{"formula": "alpha-Ta₅Si₃", "xc": "revPBE", "cell volume V [Å³]": 518.4, "number of formula units Z": 4}
{"formula": "AuAg2Sn", "sg": "P-6m2", "xc": "r2SCAN", "unit cell volume [Å³]": 78.13, "number of atoms in the cell": 4}
{"formula": "Ni₄SiGe₃", "sg": "Pm", "xc": "MACE-MPA-0 (machine-learned potential)", "volume of the unit cell [Å³]": 106.3, "number of atoms in the cell": 8}
{"formula": "Ti₂BiNaO₆", "sg": "Imm2", "xc": "PBEsol", "unit cell volume (Z = 2) [Å³]": 228.0}
{"formula": "ThRhH3", "sg": "Pm-3m", "xc": "r2SCAN", "cell volume [Å³]": 52.95, "number of formula units Z": 1}
{"formula": "HfSiGe₂", "sg": "Pm", "xc": "PBE", "conventional cell volume [Å³]": 85.93, "number of atoms in the cell": 4}
{"formula": "CuPd₂Co₂", "sg": "I4mm", "xc": "EAM (force field)", "cell volume V [Å³]": 129.0, "number of formula units Z": 2}
{"formula": "Y₃Sb₂S", "sg": "P-3m1", "xc": "r2SCAN+rVV10", "unit cell volume (6 atoms) [Å³]": 159.2}
{"formula": "Mo₄Hf", "sg": "R-3m", "xc": "HISS", "unit cell volume (hexagonal axes) [Å³]": 244.0, "number of atoms in the cell": 15}
{"formula": "Al₃Fe₂RhZr₃", "sg": "P-62m", "xc": "PBEsol", "cell volume V [Å³]": 142.4, "number of formula units Z": 1}
{"formula": "B2 PtSc", "sg": "Pm-3m", "xc": "PET-OMAD-S (machine-learned potential)", "unit-cell volume [Å³]": 34.60, "number of formula units Z": 1}
{"formula": "Ir₃MnSi₄", "sg": "R3", "xc": "PBEsol", "unit cell volume (hexagonal axes) [Å³]": 306.1, "number of atoms in the cell": 24}
{"formula": "SnVHf₄", "sg": "C2/c", "xc": "r2SCAN", "unit-cell volume [Å³]": 511.2, "number of formula units Z": 4}
{"formula": "Mo₂W₃Nb₄", "sg": "P-3m1", "xc": "PET-OMAD-S (machine-learned potential)", "cell volume [Å³]": 147.3, "number of formula units Z": 1}
{"formula": "In₅Cu", "sg": "P4/mmm", "xc": "r2SCAN", "volume of the unit cell [Å³]": 138.8, "number of atoms in the cell": 6}
{"formula": "AlPO4", "sg": "Cmcm", "xc": "r2SCAN", "unit cell volume (Z = 4) [Å³]": 248.9}